Computed values

Calculations on Ti₃W (Cmmm, no. 65) with HSE06 yield an energy of formation of 0.14 eV per atom.

Calculations on BeZnTe₂ (R3m, no. 160) with r2SCAN+rVV10 yield a bulk over shear modulus of 1.76, a longitudinal sound speed of 4.26 km/s, a transverse sound speed of 2.42 km/s, a mean sound speed of 2.69 km/s, a Debye temperature of 273 K and a minimum lattice thermal conductivity of 0.59 W/(m K).

Calculations on Al₂CuPt₄Y (R3̄m, no. 166) with r²SCAN yield a plasma frequency of 4.83 eV, a rms Fermi velocity of 5.85 ×10⁵ m/s, a resistivity times mean free path of 14.3 ×10⁻¹⁶ Ω m², a lowest plasma frequency of 3.25 eV, a highest plasma frequency of 5.45 eV and a resistivity times mean free path along best axis of 11.2 ×10⁻¹⁶ Ω m².

With r²SCAN, we obtain for LaAu₂S₄O₁₆ (C2/m, no. 12) (T = 600 K) a frequency below which heat is carried in 100 nm grains (50%) of 45 cm-1 and a frequency below which heat is carried in 100 nm grains (90%) of 431 cm-1.

With r2SCAN+SOC, we obtain for AlAg₂BaF₈ (P1̄, no. 2) an orbital moments (spins along [0.26 1 −0.83], Ag) of 0.023 μB and an orbital moments (spins along [−0.03 1 0.56], Ag) of 0.068 μB.

Calculations on SnYLa₅SiC₂ (Immm, no. 71) with HSE06 yield an energy of formation of -0.49 eV per atom.

Calculations on Zn₁₂Cu₅Ba₂ (R3̄m, no. 166) with r²SCAN yield a nearest neighbours (Cu–Zn) of 2.52 Å, a nearest neighbours (Cu–Cu) of 2.56 Å and a nearest neighbours (Ba–Zn) of 3.27 Å.

Calculations on Ni on Al's site in PKU-5 (Al4B6O15) (site 3a at 0 0 0) with r2SCAN with HSE06 band edges yield an emission width at 300 K (electron capture at charge 0) of 0.84 eV.

With r²SCAN, we obtain for Cu3TaO4 (Cmmm) a density of 6.45 g/cm³, an energy above competing phases of 145 meV/atom and a cohesive energy of 5.37 eV/atom.

With LDA, we obtain for C54 TiGe2 (Fddd) (-1% uniaxial strain along [001]) a lowest optical phonon at the zone centre (negative if imaginary) of 91.74 cm⁻¹.

Calculations on HfRb₂F₆ (P3̄m1, no. 164) with r²SCAN yield an electron density of states mass of 0.82 m_e, an effective density of conduction states at 300 K of 1.9e+19 per cm³, a distance to the next conduction band of 0.25 eV, a hole mass of 14 m_e, a hole density of states mass of 30 m_e and an effective density of valence states at 300 K of 4.1e+21 per cm³.

With r2SCAN+SOC, we obtain for mobile holes (h⁺) in trigonal V₂ErK₃O₈ a highest power factor over relaxation time (300 K) of 24 ×10¹⁰ W/(m K² s), a highest power factor over relaxation time (600 K) of 30 ×10¹⁰ W/(m K² s) and a highest power factor over relaxation time (900 K) of 31 ×10¹⁰ W/(m K² s).

With r2SCAN+rVV10, we obtain for amorphous Zr92La8 oxide (remark: a learned potential made the glass) a density of 5.52 g/cm³.

Calculations on Fe₂CrTi₃P₆O₂₄ (P1, no. 1) with r2SCAN+U and PBEsol+U yield a static permittivity of 10.2.

With HSEsol, we obtain for CaSb₂Te₄ (R3̄m, no. 166) a calculated band gap of 0.79 eV.

Calculations on NaClO4·2H2O (P-1) with r2SCAN+rVV10 yield a quadrupole coupling size (Cl) of 1.23 MHz and a highest NQR line (Cl) of 0.673 MHz.

With r²SCAN, we obtain for Ir₇Co₃ (C2/m, no. 12) a log moment slope with log volume of 1.74 and a hydrostatic bulk modulus of 303 GPa.

With r²SCAN, we obtain for Nb₄CsCl₁₁ (Pmma, no. 51) a hole mass (along a) of 1.2 m_e, a hole mass (along c) of 14 m_e and a hole mass (along b) of 21 m_e.

Calculations on Ba₆As₂I₃Cl (C2/m, no. 12) with r2SCAN+rVV10 yield a quadrupole coupling size (Cl) of 0.835 MHz and a highest NQR line (Cl) of 0.418 MHz.

Calculations on SnAuTb (P6₃mc, no. 186) with HSE06 yield a undoped Seebeck coefficient (300 K) of -14 μV/K, a undoped Seebeck coefficient (600 K) of -20 μV/K and a undoped Seebeck coefficient (900 K) of -19 μV/K.

With r²SCAN, we obtain for the (110) surface of Ag3PO4 (I-42m) (ending in half a plane of Ag over O) a tensile surface stress averaged over directions of -0.2 N/m.

With r2SCAN+rVV10, we obtain for C₃₀H₃₂N₆O₂ (P1̄, no. 2) an energy above hull of 207 meV/atom, a cohesive energy of 4.92 eV/atom and a density of 1.37 g/cm³.

With r²SCAN, we obtain for Nb6NiRh (Pm-3) a shear modulus of 86.7 GPa, a Young's modulus of 228 GPa, a Poisson ratio of 0.31, a density of 8.95 g/cm³, a hydrostatic bulk modulus of 203 GPa and a universal anisotropy index of 0.58.

With GFN1-xTB (tight binding), we obtain for ZrSe₃ (P2₁/m, no. 11) (uniaxial strain ∥ [010]: -1%) a lowest optical phonon at the zone centre (negative if imaginary) of 47.83 cm⁻¹.